Computed values

Cu2SnTe3(010) deposited on rhombohedral GeTe(11-20) | r2SCAN+rVV10 with HSE06 band edges (remark: this method failed a lab check: a barrier's change between two metals on one substrate) | n-type Schottky barrier height 0.683 eV
CaF2(111) grown on BaCu4S3(010) | r2SCAN+rVV10 with HSE06 band edges | E_v(CaF2) - E_v(BaCu4S3) -6.37 eV | E_c(CaF2) - E_c(BaCu4S3) 2.26 eV
MgAl2O4(100)/NdS2(100) interface | r2SCAN+rVV10 | shortest distance across the interface 2.25 Å
NaNbO3/Ca0.5Pb0.5Hf0.25Ge0.75O3 heterojunction on LaGaO3(001) | a dielectric-dependent hybrid with spin–orbit coupling | E_v(NaNbO3) - E_v(Ca0.5Pb0.5Hf0.25Ge0.75O3) -1.26 eV | calculated band gap of NaNbO3 3.52 eV | calculated band gap of Ca0.5Pb0.5Hf0.25Ge0.75O3 3.51 eV
Mn2CoIn (F-43m), -0.5% biaxial strain in the (111) plane | r2SCAN (remark: not the ground state) | lowest zone-center optical phonon frequency (negative if imaginary) 141.6 cm^-1
Cu15Zn20FeS36 (P3m1) | r2SCAN | ΔE_f -0.67 eV/atom
ScZr4Rh (C2/m) | r2SCAN | ε_2 at 0.5 eV excluding the intraband (Drude) term 73 | ε_2 at 0.75 eV excluding the intraband (Drude) term 61 | ε_2 at 1 eV excluding the intraband (Drude) term 47 | ε_2 at 1.25 eV excluding the intraband (Drude) term 40 | ε_2 at 1.5 eV excluding the intraband (Drude) term 31 | ε_2 at 2 eV excluding the intraband (Drude) term 24
MgFePd6 (Fmm2) | EAM (force field) | cell volume per atom 15.0 Å³ per atom